crystal & symmetry & theory & result \\
\hline
Ir4FeCr4 & Imm2 & MACE-MPA-0 (machine-learned potential) & cell volume 236.4 Å³; number of formula units Z 2 \\
Heusler Ru2AlTi & - & GGA-PBEsol & cell volume 219.3 Å³; number of atoms in the cell 16 \\